Computed values

At the r2SCAN+rVV10 level, NH4CdPO4·H2O [Pnma] shows a volume of 9.0 Å³ per atom.
At the r2SCAN+U level, monoclinic K2Co2PtO6 [C2/m, No. 12] shows a computed least direct gap of 2.72 eV, a computed band gap with spin-orbit coupling of 2.50 eV and a computed least direct gap with spin-orbit coupling of 2.61 eV.
According to SevenNet-l3i5 (machine-learned potential), orthorhombic AgSbS [Pnma, No. 62] has a bulk modulus of 43 GPa.
According to HSE06 hybrid DFT, monoclinic ordered Zn0.75Cd0.25Se0.25S0.5Te0.25 [Cm, No. 8] has a density of 4.949 g/cm³, a mean distance to the nearest neighbour of 2.421 Å, a lattice constant a of 15.16 Å, a lattice constant b of 4.088 Å, a lattice constant c of 7.093 Å and a β of the conventional cell of 117.9 °.
At the r2SCAN+rVV10 level, orthorhombic Fr2PtS2 [Immm, No. 71] shows an electron mass (along a) of 0.73 m_e, an electron mass (along b) of 1.5 m_e and an electron mass (along c) of 2.4 m_e.
According to r2SCAN+rVV10, trigonal VPt2SSe5 [P3m1, No. 156] has a density of states within about 0.2 eV of the Fermi level of 0.347 states/eV per atom, a spin polarisation near the Fermi level of 62.28 %, an elastic constant C11 of 132.1 GPa, an elastic constant C12 of 83.09 GPa, an elastic constant C13 of 30.52 GPa and an elastic constant C33 of 36.69 GPa.
According to r2SCAN+rVV10, triclinic C9H10N4O4 [P-1, No. 2] has an electron density of states mass of 7.1 m_e, an effective density of conduction states at 300 K of 4.8e+20 per cm³, a distance to the next conduction band of 0.00 eV, a hole mass of 9.2 m_e, a hole density of states mass of 11 m_e and an effective density of valence states at 300 K of 8.8e+20 per cm³.
According to r2SCAN meta-GGA, tetragonal ScTiO [P4/nmm, No. 129] has a unscreened plasma energy of free electrons of 2.21 eV, a lowest plasmon of 7.27 eV, a plasmonic quality −ε1/ε2 at 633 nm of 0.37, a sunlight absorbed by an opaque piece of 46 %, a daylight through a 10 nm film of 49 % and a mean interband ε2 from 800 to 2500 nm of 38.
At the r2SCAN+U level, orthorhombic V4O9 [Pnma, No. 62] shows a bulk modulus of 116 GPa.
According to r2SCAN+rVV10, cubic Ru3Ga2Sb5 [I-43m, No. 217] has a shear modulus of 93 GPa and a Young's modulus of 228 GPa.
According to HSE06 hybrid DFT, rhombohedral Na2UI6 [R-3, No. 148] has a computed least direct gap of 2.66 eV.
At the r2SCAN meta-GGA level, monoclinic CaGa2O4 (300 K) shows a cubic forces at classical thermal displacements percent of harmonic of 17, a four phonon percent of heat carrying phonons scattering of 19 and a tunnelling percent of conductivity of 33.